DFT results

1. Sb3 Sn2 Te2 (space group R3̄m): r²SCAN cell volume V (hexagonal axes, Z = 3) 644.1 Å³, volume per atom 30.67 Å³
2. Ba3 O8 Sr1 Zr2 (space group Amm2): SevenNet-l3i5 (machine-learned potential) volume of the unit cell 480.8 Å³, number of formula units Z 2, volume per atom 17.17 Å³
3. S4 Tm2 Zn1 (space group Pnma): DFT-LDA unit-cell volume 609.8 Å³, number of atoms in the cell 28, volume per atom 21.78 Å³
4. Hg1 K2 Se4 Si1 (space group I4̄2m): r²SCAN+SOC cell volume 441.1 Å³, number of atoms in the cell 16
5. As1 Cs1 H2 (space group Amm2): r²SCAN-L cell volume (8 atoms) 187.4 Å³
6. Co9Cu5 (space group P3m1): GGA-PBE cell volume V (14 atoms) 157.8 Å³, volume per atom 11.27 Å³
7. Ge1 S2 (space group I4̄2d): HSE volume of the conventional unit cell (Z = 4) 295.0 Å³
8. Ag2HgSnS4 (space group I-42m): GGA-PBE volume of the unit cell 406.4 Å³, number of atoms in the cell 16
9. Ir2Ga2Ge (space group P-3m1): MACE-MPA-0 (machine-learned potential) (remark: doubtful: it relaxed to a cell whose proportions differ from the given one's by over 8%) unit-cell volume (5 atoms) 81.70 Å³
10. MoPt2Se4STe (space group Cm): GGA-PBEsol volume of the unit cell (18 atoms) 366.7 Å³, volume per atom 20.37 Å³
11. 3R-MoS2 (space group R3m): DFT-LDA unit-cell volume (hexagonal axes) 152.5 Å³, number of atoms in the cell 9
12. Cd1 O3 Sn1 (space group Pnma): GGA-PBEsol cell volume V (Z = 4) 241.5 Å³, volume per atom 12.07 Å³